Calculated properties

CaPtO3 (Cmcm)
functional: r²SCAN
CBM effective mass: 1.30 m_e

Li2CdAl (Pmma)
functional: r²SCAN
shear modulus: 33 GPa
Young's modulus: 79 GPa

ZnAlPS (No. 160), neutral aluminum vacancy, Al-rich limit
functional: r²SCAN
energy of formation with atoms fixed at their unrelaxed positions: 5.68 eV
total magnetic moment change ΔM: 1 Bohr magnetons

K₈At₅Br₃ (No. 166), bromine self-interstitial
functional: r²SCAN+rVV10 with HSE06 band edges
number of singly occupied orbitals in the +1 charge state: 0.00
number of singly occupied orbitals in the 0 charge state: 1
number of singly occupied orbitals in the -1 charge state: 0.00

ZnTe (zinc telluride) (No. 63)
functional: r²SCAN+rVV10
worst-axis ρ0λ: 55.5 ×10⁻¹⁶ Ω m²

RbNp2SbS8 (Cm)
functional: r²SCAN+rVV10
occupation n_4p per Rb atom: 6.0
centroid of the occupied Rb 4p PDOS (E_VBM = 0): -10.49 eV
occupation n_6d per Np atom: 2.3
occupation n_5f per Np atom: 3.9
centroid of the occupied Np 5f PDOS (E_VBM = 0): -1.27 eV
occupation n_5s per Sb atom: 1.8

Ca3Ir2Ge4 (C2/m)
functional: r²SCAN
unscreened intraband plasma energy: 3.01 eV
minimum principal-axis bare plasma energy ħω_p,min: 2.40 eV
first (lowest) plasmon energy: 15.27 eV
solar absorptance of an opaque sample: 51 %
luminous transmittance of a 10 nm thick film: 31 %
width of the energy range where the principal components of Re ε differ in sign: 0.00 eV

manganese indium oxide (Mn₅In₃O₁₂) (No. 1)
functional: r²SCAN+U
remark: metallic, and in good metals electrons carry most of the heat
B/G ratio: 2.45
speed of longitudinal sound waves: 6.51 km s⁻¹
shear wave velocity: 3.35 km s⁻¹
Debye sound velocity vD: 3.75 km s⁻¹
Debye temperature θD: 507 K
theoretical minimum κL: 1.5 W/(m K)

ordered Mg₀.₈Cd₀.₂S (No. 119), magnesium vacancy, Wyck. 4e, frac. coords [0, 0, 0.4]
functional: r²SCAN with HSE06 band edges
remark: further charges may be stable
no-phonon line energy for electron trapping by the defect in charge state -1: 1.61 eV
Franck–Condon shift for electron capture at charge -1: 0.61 eV
mean energy of the phonons coupled to electron capture by a center of charge -1: 37 meV
lower-bound Huang-Rhys factor for capture of an electron by the defect with charge -1: 16.2
classical barrier for nonradiative electron capture in the -1 charge state: 0.42 eV
emission peak energy for radiative electron capture in charge state -1: 1.01 eV

cesium indium sulfide (CsIn₇S₉) (No. 59), evaluated at temperature T = 300 K
functional: r²SCAN+rVV10
κL along a: 2.1 W/(m K)
b-direction phonon thermal conductivity kph: 0.57 W/(m K)
κph ∥ c: 0.92 W/(m K)

beryllium tin nitride (BeSnN₂) (No. 122)
functional: r²SCAN
E_above_hull: 85 meV atom⁻¹
crystal binding energy relative to isolated atoms: 4.59 eV atom⁻¹
density ρ: 5.87 g/cm^3
SOC-corrected formation energy: -0.426 eV atom⁻¹

Cu₂Al₂SiGeSe₈ (No. 5)
functional: SevenNet-0+D3(BJ) (machine-learned potential)
E_form: -0.49 eV atom⁻¹

RbLuZnSe3 (Cmcm)
functional: r²SCAN+rVV10
average QTAIM atomic volume of Rb: 27.7 Å³
average QTAIM atomic volume of Lu: 14.3 Å³
average QTAIM atomic volume of Zn: 13.9 Å³
average QTAIM atomic volume of Se: 35.7 Å³

Zr2SiPTe2 (P-4m2)
functional: LDA (VWN)
electronic density of states near the Fermi level (within about 0.2 eV): 0.256 states/eV per atom

titanium rhenium silicide (TiRe₄Si) (No. 65)
functional: r²SCAN
energy above the convex hull of competing phases: 4 meV atom⁻¹

Ni₈Pt₆Cu intermetallic (No. 2)
functional: r²SCAN
magnetic moment: 0.57 μB/atom

PtGe2 (P-1)
functional: r²SCAN
elastic modulus c45: 6.1 GPa
elastic modulus c46: 13.0 GPa
elastic modulus c56: -8.4 GPa

Ni₇SbP₂ (No. 139), antimony-121 Mössbauer spectra
functional: r²SCAN
Sb isomer shift relative to InSb: 3.43 mm/s
quadrupole coupling eQV_zz at the Sb site: -0.33 mm/s
zz component of the Sb electric-field-gradient tensor in its principal axis system: 0.74 ×10²¹ V/m²
Sb-site field-gradient asymmetry parameter: 0.00

lead scandium protactinium sulfide (Pb₂ScPaS₆) (No. 146)
functional: r²SCAN+rVV10
V/N: 25.3 Å³/atom

K2CuP3S9 (P21/c)
functional: r²SCAN+rVV10
average QTAIM atomic volume of K: 22.4 Å³
average QTAIM atomic volume of Cu: 13.6 Å³
average QTAIM atomic volume of P: 10.2 Å³
average QTAIM atomic volume of S: 30.3 Å³

Co₂Si (dicobalt silicide) (No. 225), (001) in-plane biaxial strain of +1%
functional: LDA
electronic density of states near the Fermi level (within about 0.2 eV): 1.478 states/eV per atom
average vF: 2.946 10⁵ m/s
electron spin polarization in an energy window around EF: -24.34 %
maximum site-projected spin moment: 0.193 Bohr magnetons
E(ε) − E(0): 2.147 meV atom⁻¹
direction-averaged in-plane stress σip (positive for tension): 3.020 GPa

calcium magnesium copper phosphide (Ca₂Mg₂CuP₃) (No. 194)
functional: HSE06 with spin–orbit coupling
600 K intrinsic carrier concentration: 9.9e+14 per cm³
900 K intrinsic carrier concentration: 7.7e+16 per cm³

TmAuAl intermetallic (No. 62)
functional: r²SCAN
DOS(EF): 0.47 per eV per atom

SiO2 (Ama2)
functional: r²SCAN
Si–O nearest-neighbor distance: 1.61 Å

CaCrGe3 (P63/mmc)
functional: r²SCAN
solar absorptance of an opaque sample: 47 %
luminous transmittance of a 10 nm thick film: 15 %
width of the energy range where the principal components of Re ε differ in sign: 0.00 eV
mean imaginary part of the interband dielectric function from 800 to 2500 nm: 13

RbP₂IO₈ (No. 12)
functional: r²SCAN
P–O nearest-neighbor distance: 1.48 Å
I–O nearest-neighbor distance: 2.06 Å
Rb–O nearest-neighbor distance: 2.96 Å

NbS (niobium monosulfide) (No. 187), (10-10) in-plane biaxial strain of +2%
functional: r²SCAN+rVV10+SOC
electronic density of states near the Fermi level (within about 0.2 eV): 0.619 states/eV per atom
average vF: 5.748 10⁵ m/s
E(ε) − E(0): 14.22 meV atom⁻¹
direction-averaged in-plane stress σip (positive for tension): 7.121 GPa

ZrO₂ with a Co₃Al overlayer
functional: r²SCAN with HSE06 band edges
remark: a learned potential made the glass; doubtful
Schottky barrier to the valence band: 3.83 eV

a-Si₀.₉₅B₀.₀₅O₁.₈₃N₀.₁
functional: r²SCAN+rVV10
remark: a learned potential made the glass; the cells have voids; this method failed its lab check; its conductivities tend to be low
Allen–Feldman (AF) thermal conductivity at T = 300 K: 0.950 W/(m K)
thermal diffusivity a (T = 300 K): 0.571 mm²/s

Ca₄OCl₆ (No. 186)
functional: r²SCAN
n (E ⊥ c): 1.755
refractive index nc (E ∥ c): 1.765

InNbB2O6 (Pmn21), electrons
functional: r²SCAN with spin–orbit coupling
900 K Seebeck coefficient when doped to 1e+18 carriers per cubic centimeter: -688 uV/K
900 K Seebeck coefficient when doped to 1e+19 carriers per cubic centimeter: -490 uV/K
900 K Seebeck coefficient when doped to 1e+20 carriers per cubic centimeter: -301 uV/K
900 K Seebeck coefficient when doped to 1e+21 carriers per cubic centimeter: -150 uV/K

Fm-3m Al(111) on Pmn21 Cu2HgSiS4(010)
functional: r²SCAN+rVV10
smallest cross-interface atomic separation: 2.44 Å
interfacial dipole shift: -0.406 eV